Simulation summary

Calculations on Nb3VTe6 (space group P6322) with r2SCAN+rVV10 yield a mean Bader charge (Nb) of 1.12 e, a mean Bader charge (V) of 1.10 e and a mean Bader charge (Te) of -0.74 e.
With PBEsol+DMFT at 600 K with a fixed double counting, we obtain for Mn5CuS8 (space group F-43m, no. 216) a magnetic ions' share of the states at the poorer edge of the gap by DMFT, taken as 0 if there is no gap or a wide band sets it of 0.00 %.
Calculations on δ-WN (biaxially strained by +2% in the (10-10) plane) with vdW-DF3-opt2 yield a lowest optical phonon at the zone centre (negative if imaginary) of 420.4 cm⁻¹.
Calculations on ZnHg2Mg3Te6 (space group P3m1, no. 156) with vdW-DF2 yield a volume of 37 Å³ per atom.